DFT results

When Y₃AsO₆ [Cmc2₁, no. 36] is calculated with r2SCAN, the E(VB) − E(VB−1) is 0.00 eV. We ran r2SCAN on CuAsO₂ [C2, no. 5] and found that its C11 is 65.1 GPa, its C12 is 20.8 GPa, its C13 is 31.7 GPa, its C22 is 72.4 GPa, its C23 is 31.4 GPa and its C33 is 119 GPa. We ran r²SCAN with HSE06 band edges on a N(S) center in velikite (SnHgCu₂S₄) (under the most favorable growth conditions for the defect) and found that its formation energy (charge 0, Fermi level at VBM) is 3.59 eV and its formation energy (charge -1, Fermi level at VBM) is 3.62 eV. We ran r²SCAN+rVV10 on tetragonal TaO₂(110)/hexagonal AlN(112̄0) and found that its minimum distance across the interface d_min is 1.81 Å and its interface dipole is 0.615 eV. When AlCu₂La₆ [Immm, no. 71] is calculated with r2SCAN, the nearest-neighbour Cu–Cu distance is 2.53 Å, the shortest La–Cu distance is 2.93 Å and the shortest La–Al distance is 3.24 Å. We ran r²SCAN+rVV10 on GaInCs₂Te₄ [C2/c, no. 15] and found that its volume per atom is 40.9 Å³/atom. We ran r²SCAN+U on NiAg₆F₈ [R3̄, no. 148] and found that its shear modulus is 16.0 GPa, its E-modulus is 45.0 GPa, its Poisson's ratio ν is 0.40, its crystal density is 6.98 g/cm3, its bulk modulus (K) is 78.2 GPa and its universal anisotropy index A^U is 0.70. We ran r2SCAN on VRh₃ on top of diamond(110) and found that its interface energy E_int is 3.48 J/m2. We ran r2SCAN on YScRuO6 [P-31c] and found that its C11 is 275 GPa, its C12 is 137 GPa, its C13 is 111 GPa, its C33 is 167 GPa, its C44 is 79.9 GPa and its C15 is 18.5 GPa. We ran HSE06 on a Nᵢ center in Al₃YN₄ [Cm, no. 8] and found that its E_ZPL (hole capture, initial charge -1) is 1.97 eV, its reorganisation energy λ for hole capture by a centre of charge -1 is 0.97 eV, its avg. phonon energy (h⁺ capture at q = -1) is 82 meV, its lower limit of the Huang-Rhys parameter for hole capture at q = -1 is 11.8, its classical NMP hole-capture barrier (initial charge state -1) is 0.26 eV and its PL band maximum ħω_max for radiative capture of a VBM hole in charge state -1 is 1.00 eV. We ran r²SCAN+rVV10 on C₁₈H₁₄Cl₂CoN₄ [Pc, no. 7] and found that its main component Vzz of the EFG tensor at Co is -5.45 ×10²¹ V/m², its asymmetry parameter of the electric field gradient at Co is 0.59, its magnitude of CQ(Co) is 55.4 MHz and its highest Co NQR frequency is 11.4 MHz. We ran r2SCAN on Zn₂RhBa [R3̄m, no. 166] and found that its width of the photon-energy range with hyperbolic dispersion is 0.00 eV and its average interband ε₂ between 800 and 2500 nm is 26. When Os₃U₂Si₅ [C2/c, no. 15] is calculated with r2SCAN, the density of states at the Fermi energy is 0.49 per eV per atom. When TaPtAl [F-43m] is calculated with r2SCAN, the C11 is 279 GPa, the C12 is 145 GPa and the C44 is 106 GPa. We ran PBEsol on Ni2P [Fm-3m] and found that its DOS near EF (about ±0.2 eV) is 0.800 states/eV per atom, its mean Fermi speed is 4.576 10⁵ m/s, its polycrystalline shear modulus in the Voigt-Reuss-Hill approximation is 64.47 GPa, its Young's modulus (Voigt–Reuss–Hill average) is 175.1 GPa, its elastic stiffness coefficient c11 is 260.2 GPa and its elastic stiffness coefficient c12 is 177.7 GPa. When Al₆CuAgCo₂ [P3m1, no. 156] (external pressure of 3 GPa) is calculated with AM05, the volume per atom is 14.2 Å³/atom. We ran r²SCAN+U on Mn₁₅O₂₀Br₆ [Fm3̄m, no. 225] and found that its E_form is -1.82 eV/atom. We ran HSE06 on O vacancy in YInO3 [P63cm] (site 6c at 0.31 0 0.1) (remark: further charges may be stable) and found that its E_ZPL (hole capture, initial charge +1) is 2.86 eV, its reorganisation energy λ for hole capture by a centre of charge +1 is 1.06 eV, its avg. phonon energy (h⁺ capture at q = +1) is 50 meV, its lower limit of the Huang-Rhys parameter for hole capture at q = +1 is 21.4, its classical NMP hole-capture barrier (initial charge state +1) is 0.76 eV and its PL band maximum ħω_max for radiative capture of a VBM hole in charge state +1 is 1.80 eV. When a Hᵢ center in InSb (under the most favorable growth conditions for the defect) is calculated with r²SCAN+rVV10 with HSE06 band edges, the formation energy (EF = Eg/2) is 1.63 eV. We ran r2SCAN on TiPaAlO₆ [P3̄1c, no. 163] and found that its magnitude of CQ(O) is 1.49 MHz and its highest O NQR frequency is 0.418 MHz. When AgGeP [R3m, no. 160] (lattice fixed to that of AuGeP) is calculated with HSE06, the calculated minimum vertical band gap is 1.902 eV. We ran HSE06 on NH₄GdP₄O₁₂ [C2/c, no. 15] and found that its ε∞ is 2.58, its index of refraction (n) is 1.61, its birefringence is 0.006, its R (below Eg) is 0.054 and its electronic polarisability is 19.9 Å³ per formula unit. We ran r²SCAN+rVV10 on Nb(110) on a MgF₂(110) substrate (remark: this method failed a lab check: a work of adhesion's change between two substrates) and found that its separation work is 0.830 J/m2, its work of adhesion Wad (at most 2γ_metal) is 0.832 J/m2 and its wetting angle θ is 132 degrees. We ran r²SCAN+U on GaV2O6 [P42nm] and found that its TN is 12 K, its mean-field transition temperature TMF is 16 K, its θCW is 13 K, its total magnon bandwidth W_mag is 12 meV, its speed of the fastest magnons is 1.6 km/s and its lowest spin-wave speed c_min is 1.1 km/s. When GaLa₃ [P4/mmm, no. 123] is calculated with HSE06 (remark: doubtful: it relaxed to a cell whose proportions differ from the given one's by over 8%), the volume per atom is 33.0 Å³/atom. We ran r2SCAN on amorphous Si52Y42Al6 oxynitride with 12% N (remark: a learned potential made the glass) and found that its calculated bandgap with tail states is 4.181 eV. We ran r2SCAN on SnCuY [P6₃mc, no. 186] and found that its shortest Cu–Sn distance is 2.69 Å and its shortest Y–Cu distance is 2.91 Å. We ran r2SCAN on GaIrRhSc [F4̄3m, no. 216] and found that its Bader partial charge averaged over Sc sites is 1.59 e, its Bader partial charge averaged over Rh sites is -0.76 e, its Bader partial charge averaged over Ir sites is -1.34 e and its Bader partial charge averaged over Ga sites is 0.51 e. We ran r2SCAN on AlInN₂ [Pmc2₁, no. 26] and found that its r.m.s. amplitude of vibration of nitrogen parallel to the a axis at 298 K is 0.066 Å, its square root of the b-axis mean-square displacement of N at 298 K is 0.066 Å and its rms thermal displacement of N atoms parallel to c at 298 K is 0.067 Å. We ran r2SCAN on AuAsO₃ [C2/m, no. 12] (absolute temperature 300 K) and found that its phonon frequency at which cumulative κ_lat reaches 50% of the total is 66 cm⁻¹ and its phonon frequency at which cumulative κ_lat reaches 90% of the total is 216 cm⁻¹. When Hf₆TeSe₃ [Amm2, no. 38] (under biaxial strain of +1% in the (001) plane) is calculated with r²SCAN+D3(BJ), the softest optical mode frequency at q = 0 (negative if unstable) is 67.18 cm⁻¹. We ran r2SCAN on Nb2VB4 [Immm] and found that its partial DOS of Nb 4d states at EF per eV and Nb atom is 0.53, its partial DOS of V 3d states at EF per eV and V atom is 1.22 and its partial DOS of B 2p states at EF per eV and B atom is 0.060.